{"formula": "tetragonal ZrO2(100) grown on GeS(001)", "xc": "r2SCAN+rVV10", "W_sep [J m-2]": 1.04, "minimum interfacial distance [Å]": 1.87, "interfacial dipole [eV]": -0.597}